Computed values

PBEsol on HSE06 bands + spin-orbit coupling gives Bi2Se3 in P-3m1 an electron mobility at 300 K (mean over directions) of 429.6 cm²/(V s), an electron mobility at 300 K (in the basal plane) of 540.1 cm²/(V s), an electron mobility at 300 K (along c) of 208.4 cm²/(V s), a hole mobility at 300 K (mean over directions) of 129.5 cm²/(V s), a hole mobility at 300 K (in the basal plane) of 140.0 cm²/(V s) and a hole mobility at 300 K (along c) of 108.6 cm²/(V s). In experiments on Bi2Se3 (R-3m), the electron mobility is 809 cm²/(V s) (single crystal, 2.1e+19 carriers per cm³, in the basal plane, 300 K, Hall mobility, n-type), the hole mobility is 400 cm²/(V s) (298 K) and the hole mobility is 42 cm²/(V s) (1.5e+19 carriers per cm³, 300 K, p-type). In experiments on Bi2Se3 (tetradymite type, R-3m), the electron mobility is 600 cm²/(V s) (maximum reported value).

PBEsol on HSE06 bands + spin-orbit coupling predicts that SnCdMgS3 in P3m1 has an electron mobility at 300 K (mean over directions) of 133.3 cm²/(V s), an electron mobility at 300 K (in the basal plane) of 118.9 cm²/(V s), an electron mobility at 300 K (along c) of 162.3 cm²/(V s), a hole mobility at 300 K (mean over directions) of 29.20 cm²/(V s), a hole mobility at 300 K (in the basal plane) of 17.35 cm²/(V s) and a hole mobility at 300 K (along c) of 52.89 cm²/(V s).